First-principles data

Within r2SCAN, rhombohedral Hf₂Ni₃Sn₂ (#160) is found to have a ΔE_hull of 83 meV atom⁻¹, an atomisation energy per atom of 5.26 eV per atom, a density of states at the Fermi level of 0.40 per eV per atom, a γ_bare of 6.58 mJ/(mol K²), a crystal density of 10.95 g/cm^3 and a ΔHf (incl. SOC) of -0.520 eV per atom.
tetragonal In₂BiAs (#115) was studied in r2SCAN+rVV10, where its ΔE_hull equals 45 meV atom⁻¹, its atomisation energy per atom equals 2.88 eV per atom, its density of states at the Fermi level equals 0.008 per eV per atom, its γ_bare equals 0.08 mJ/(mol K²), its crystal density equals 6.51 g/cm^3 and its ΔHf (incl. SOC) equals -0.148 eV per atom.
orthorhombic Ba₂MnScSe₅ (#36) was studied in r2SCAN+rVV10, where its ΔE_hull equals 48 meV atom⁻¹, its atomisation energy per atom equals 4.67 eV per atom, its density of states at the Fermi level equals 0.27 per eV per atom, its γ_bare equals 5.76 mJ/(mol K²) and its crystal density equals 5.11 g/cm^3.
AgGe4Te5 (I4/mmm) was studied in r2SCAN+rVV10, where its ΔE_hull equals 40 meV atom⁻¹, its atomisation energy per atom equals 3.22 eV per atom, its density of states at the Fermi level equals 0.31 per eV per atom, its γ_bare equals 7.2 mJ/(mol K²), its crystal density equals 6.73 g/cm^3 and its ΔHf (incl. SOC) equals -0.021 eV per atom.
Within r2SCAN, Ag4InGa4 (P42/nmc) is found to have a ΔE_hull of 69 meV atom⁻¹, an atomisation energy per atom of 2.76 eV per atom, a density of states at the Fermi level of 0.26 per eV per atom, a γ_bare of 5.58 mJ/(mol K²) and a crystal density of 8.12 g/cm^3.
rhombohedral Ca₃Ni₇Cu₂ (#166) was studied in r2SCAN, where its ΔE_hull equals 0.0 meV atom⁻¹, its atomisation energy per atom equals 4.00 eV per atom, its density of states at the Fermi level equals 0.70 per eV per atom, its γ_bare equals 19.8 mJ/(mol K²) and its crystal density equals 6.34 g/cm^3.
Within r2SCAN, LaPd6Au (P4/mmm) is found to have a ΔE_hull of 51 meV atom⁻¹, an atomisation energy per atom of 4.43 eV per atom, a density of states at the Fermi level of 0.59 per eV per atom, a γ_bare of 11.12 mJ/(mol K²), a crystal density of 11.89 g/cm^3 and a ΔHf (incl. SOC) of -0.432 eV per atom.
Within r2SCAN, Mg3AgZn8 (R3m) is found to have a ΔE_hull of 2 meV atom⁻¹, an atomisation energy per atom of 1.78 eV per atom, a density of states at the Fermi level of 0.22 per eV per atom, a γ_bare of 6.4 mJ/(mol K²) and a crystal density of 6.20 g/cm^3.